Simulation summary

At the PET-OMat-S (machine-learned potential) level, Co2PdNi (space group No. 119) shows a conventional cell volume of 96.52 Å³ and a number of formula units Z of 2.